First-principles data

crystal; space group; system; theory; remark; result
SrTaP2O8; C2/m; -; r2SCAN+D3(BJ)-ATM; -; DOS within ~0.4 eV of EF 0.318 states/eV per atom
Sr3TiAl2O9 (strontium titanium aluminum oxide); P-3m1; biaxially strained by +0.5% in the (0001) plane; DFT-r2SCAN; -; "DOS within ~0.4 eV of EF 0.548 states/eV per atom; elastic strain energy 0.650 meV per atom; average of the two in-plane principal stresses (tension taken as positive) 1.764 GPa"
SnBiSe3; P21/m; -; r2SCAN+rVV10; -; DOS within ~0.4 eV of EF 0.386 states/eV per atom
intermetallic MnFeCo6Ga4; Cmmm; superlattice with 1/1 periodicity; LDA (VWN); -; "DOS within ~0.4 eV of EF 0.690 states/eV per atom; spin polarization P close to the Fermi level 10.51 %; maximum site-projected spin moment 2.821 μ_B"
intermetallic HfTiIr4Zn2; P4/mmm; Zr_Ti, 1 out of 4; DFT-PBEsol; doubtful: the average over energy may be far from the value at the Fermi level itself, and can even change the other way; DOS within ~0.4 eV of EF 0.201 states/eV per atom
intermetallic VPdPt; Fmm2; -; mBEEF; -; DOS within ~0.4 eV of EF 0.717 states/eV per atom
SnSi4C; Cm; -; DFT-HSE06; -; DOS within ~0.4 eV of EF 0.160 states/eV per atom
InSb2 (indium antimonide); P6/mmm; -; DFT-r2SCAN; -; DOS within ~0.4 eV of EF 0.498 states/eV per atom